Computed values

Within r2SCAN shifted to the HSE06 gap, monoclinic NpAcSr$_2$N$_4$ (P2/m) is found to have a refractive index n (λ → ∞) of 2.71, an optical permittivity ε$_{opt}$ of 7.33, an index of refraction n for 589 nm light of 2.97, a long-wavelength birefringence of 0.219, a Δn(589 nm) of 0.398 and a photon energy hν at the 1 per micron onset of direct absorption of 1.19 eV.

Within r2SCAN+rVV10 shifted to the HSE06 gap, monoclinic C$_{11}$H$_{18}$Cl$_3$N$_3$O$_3$ (Pc) is found to have a refractive index n (λ → ∞) of 1.63, an optical permittivity ε$_{opt}$ of 2.67, an index of refraction n for 589 nm light of 1.65, a long-wavelength birefringence of 0.115, a Δn(589 nm) of 0.123 and a ν$_d$ of 52.

Within r2SCAN shifted to the HSE06 gap, Li2HgSiO4 (I-42m) is found to have a refractive index n (λ → ∞) of 1.86, an optical permittivity ε$_{opt}$ of 3.46, an index of refraction n for 589 nm light of 1.91, a long-wavelength birefringence of 0.080, a Δn(589 nm) of 0.091 and a ν$_d$ of 23.

CsSbCl4 (C2/m) was studied in r2SCAN+rVV10 shifted to the HSE06 gap, where its refractive index n (λ → ∞) equals 1.94, its optical permittivity ε$_{opt}$ equals 3.75, its index of refraction n for 589 nm light equals 2.00, its long-wavelength birefringence equals 0.136, its Δn(589 nm) equals 0.159 and its ν$_d$ equals 21.

Within r2SCAN+rVV10 shifted to the HSE06 gap, triclinic C$_8$H$_{18}$N$_2$O$_4$ (P$\bar{1}$) is found to have a refractive index n (λ → ∞) of 1.58, an optical permittivity ε$_{opt}$ of 2.49, an index of refraction n for 589 nm light of 1.59, a long-wavelength birefringence of 0.117, a Δn(589 nm) of 0.124 and a ν$_d$ of 69.

Within r2SCAN+rVV10 shifted to the HSE06 gap, monoclinic ThCaTl$_2$Se$_4$ (P2/m) is found to have a refractive index n (λ → ∞) of 2.67, an optical permittivity ε$_{opt}$ of 7.12, an index of refraction n for 589 nm light of 2.92, a long-wavelength birefringence of 0.128, a Δn(589 nm) of 0.174 and a photon energy hν at the 1 per micron onset of direct absorption of 2.86 eV.

LiAcNI (R3m) was studied in r2SCAN+rVV10 shifted to the HSE06 gap, where its refractive index n (λ → ∞) equals 2.29, its optical permittivity ε$_{opt}$ equals 5.23, its index of refraction n for 589 nm light equals 2.42, its long-wavelength birefringence equals 0.210, its Δn(589 nm) equals 0.263 and its photon energy hν at the 1 per micron onset of direct absorption equals 3.14 eV.

monoclinic HgRb$_4$F$_7$ (C2/m) was studied in r2SCAN shifted to the HSE06 gap, where its refractive index n (λ → ∞) equals 1.60, its optical permittivity ε$_{opt}$ equals 2.56, its index of refraction n for 589 nm light equals 1.11, its long-wavelength birefringence equals 0.179, its Δn(589 nm) equals 0.186 and its photon energy hν at the 1 per micron onset of direct absorption equals 1.83 eV.